Task: estimate the MACE-MPA-0 (machine-learned potential) result for FeNiB2 (space group P2_1/m) (+1.5% uniaxial strain parallel to [100]).
Answer: energy relative to the unstrained structure 1.676 meV per atom and applied uniaxial stress (σ > 0 for tension) 4.395 GPa